Calculated properties

luzonite-type Ga₃AlAs₄(100) slab, top layer a half-occupied layer of Ga, then 2 As by r²SCAN → surface energy 1.0 J/m2
Sb2B3N3 in P321, (0001) surface by r2SCAN+rVV10 → surface energy 0.1 J/m2
orthorhombic ScSn(111) slab in Cmcm by r²SCAN → surface energy 0.8 J/m2
monoclinic dysprosium oxide(201̄) slab by r²SCAN → surface energy 0.9 J/m2
CdZnSnBiSbTe in P3m1, (10-10) surface by r2SCAN+rVV10 → surface energy 0.5 J/m2
CaCuAs in P-6m2, (11-20) surface, 10.2 Å film by GGA-PBEsol → surface energy 1.1 J/m2
tetragonal Ti₄Nb₄Zn(100) slab in I4/mmm, 9.4 Å thick film by LDA (remark: doubtful: it includes the strain energy of another functional's geometry) → surface energy 2.6 J/m2
tetragonal NaCa₂SbO(101) slab in P4/mmm by r2SCAN+rVV10 → surface energy 0.9 J/m2
orthorhombic Ac₃InS₆(131) slab in Cmc2₁ by r2SCAN+rVV10 → surface energy 0.7 J/m2
α-diplatinum silicide(213) slab by r²SCAN → surface energy 1.5 J/m2
triclinic LiSiF₅(011̄) slab in P1̄ by r2SCAN+rVV10 → surface energy 0.3 J/m2
rhombohedral InSbTe₂(101̄0) slab in R3̄m, 5.1 Å thick film by r²SCAN → surface energy 0.2 J/m2